{"compound": "78.2ZrO₂·11.7Y₂O₃·10.1HfO₂ glass", "method": "r²SCAN+rVV10", "remark": "a learned potential made the glass; this method failed its lab check; its conductivities tend to be low", "κAF at 600 K [W/(m K)]": 1.13}
{"compound": "92SiO₂·8SrO glass", "method": "r²SCAN+rVV10", "remark": "a learned potential made the glass; this method failed its lab check; its conductivities tend to be low", "κAF at 100 K [W/(m K)]": 0.444, "κAF at 150 K [W/(m K)]": 0.613, "κAF at 200 K [W/(m K)]": 0.731, "κAF at 250 K [W/(m K)]": 0.817, "κAF at 400 K [W/(m K)]": 0.973, "κAF at 500 K [W/(m K)]": 1.03}